Computed values

With r2SCAN+SOC, we obtain for CdBaSr₂ [#99] a unit cell volume of 187.6 Å³ and a number of formula units Z of 1.